Computed values

When amorphous Ge38Sb19S43 is calculated with r²SCAN+rVV10 (remark: a learned potential made the glass), the vibrational entropy (300 K) is 4.26 k_B per atom and the vibrational zero-point energy is 33.2 meV/atom.